Calculated properties

HSE06 with spin–orbit coupling run on Ba2ZrTiN4 (P4mm), electrons finished: highest power factor over relaxation time (300 K) = 6.9 ×10¹⁰ W/(m K² s), highest power factor over relaxation time (600 K) = 13 ×10¹⁰ W/(m K² s), highest power factor over relaxation time (900 K) = 19 ×10¹⁰ W/(m K² s)